Task: estimate the r2SCAN + SOC result for ZnMnScS4 (space group No. 74).
Answer: net spin magnetization 0.34 T

Q: What does r2SCAN + SOC give for LaYMg2Ni8 (space group No. 160)?
A: The net spin magnetization is 0.09 T.

Task: estimate the r2SCAN + SOC result for CoNi7 (space group No. 187).
Answer: net spin magnetization 0.98 T

Task: estimate the r2SCAN + SOC result for YZr4Co5 (space group No. 123).
Answer: net spin magnetization 0.30 T